Simulation summary

rhombohedral YInS2 (R-3m) was studied in HSE, where its calculated direct band gap equals 2.62 eV.
Within GGA-PBE, rhombohedral RbSbF6 (rubidium hexafluoroantimonate) (R-3) is found to have a calculated direct band gap of 4.90 eV.
Within HSE, cubic ZnTe (zinc telluride) (Pm-3n) is found to have a calculated direct band gap of 2.08 eV. In experiments on ZnTe (F-43m), the band gap is 2.3 eV (bulk).
hexagonal SrGaAsO (P63mc) was studied in HSE, where its calculated direct band gap equals 2.15 eV.